Simulation summary

CsRbPd2O4 [Amm2]; DFT (r2SCAN); energy above the ground-state hull 51 meV/atom; crystal binding energy relative to isolated atoms 3.58 eV per atom; Fermi-level density of states 0.15 per eV per atom; unenhanced Sommerfeld coefficient γ 2.88 mJ/(mol K²); crystal density 4.51 g/cm^3
orthorhombic Zn4Ca2Ba [Immm]; DFT (r2SCAN); energy above the ground-state hull 60 meV/atom; crystal binding energy relative to isolated atoms 1.94 eV per atom; Fermi-level density of states 0.71 per eV per atom; unenhanced Sommerfeld coefficient γ 11.76 mJ/(mol K²); crystal density 4.17 g/cm^3
tetragonal Ni12TaSi3 [P4/mmm]; DFT (r2SCAN); energy above the ground-state hull 10 meV/atom; crystal binding energy relative to isolated atoms 5.27 eV per atom; Fermi-level density of states 0.21 per eV per atom; unenhanced Sommerfeld coefficient γ 8.0 mJ/(mol K²); crystal density 9.30 g/cm^3; E_form (SOC) -0.404 eV per atom
ScPt9Sn2 [P4/mmm]; DFT (r2SCAN); energy above the ground-state hull 1 meV/atom; crystal binding energy relative to isolated atoms 5.78 eV per atom; Fermi-level density of states 0.47 per eV per atom; unenhanced Sommerfeld coefficient γ 13.3 mJ/(mol K²); crystal density 17.5 g/cm^3; E_form (SOC) -0.603 eV per atom